DFT results

## La2Mg4PdAu (space group Amm2)
r2SCAN results
electron occupation of the 5d subshell per lanthanum atom: 2.7
centre of gravity of the occupied La 5d states with respect to the Fermi energy: -1.75 eV
electron occupation of the 4f subshell per lanthanum atom: 0.2
centre of gravity of the occupied La 4f states with respect to the Fermi energy: -1.47 eV
electron occupation of the 4d subshell per palladium atom: 9.5
centre of gravity of the occupied Pd 4d states with respect to the Fermi energy: -3.35 eV

## Ca2IrZn (space group Amm2)
r2SCAN results
electron occupation of the 5d subshell per iridium atom: 8.8
centre of gravity of the occupied Ir 5d states with respect to the Fermi energy: -1.89 eV
electron occupation of the 3d subshell per zinc atom: 10
centre of gravity of the occupied Zn 3d states with respect to the Fermi energy: -7.40 eV

## Sc3IrC4 (space group Immm)
r2SCAN results
electron occupation of the 3d subshell per scandium atom: 1.8
centre of gravity of the occupied Sc 3d states with respect to the Fermi energy: -3.31 eV
electron occupation of the 5d subshell per iridium atom: 7.7
centre of gravity of the occupied Ir 5d states with respect to the Fermi energy: -3.78 eV
electron occupation of the 2p subshell per carbon atom: 3.3
centre of gravity of the occupied C 2p states with respect to the Fermi energy: -4.78 eV

## Sm2AlGe6 (space group C2/m)
r2SCAN results
electron occupation of the 5d subshell per samarium atom: 2.3
centre of gravity of the occupied Sm 5d states with respect to the Fermi energy: -2.95 eV
electron occupation of the 3p subshell per aluminum atom: 2.0
centre of gravity of the occupied Al 3p states with respect to the Fermi energy: -5.19 eV
electron occupation of the 4s subshell per germanium atom: 1.3
centre of gravity of the occupied Ge 4s states with respect to the Fermi energy: -8.99 eV